formula, space group, functional, largest phonon frequency in the Brillouin zone [cm^-1], zone-center wavenumber ν_LO of the highest longitudinal mode [cm^-1], ⟨ω_ph⟩ [cm^-1], Debye temp. (from avg. phonon frequency) [K], largest phonon band gap [cm^-1], zero-point energy correction [meV atom⁻¹]
SnHPO3, Cc, r2SCAN+rVV10, 2455, 2455, 593, 1137, 1294, 110.3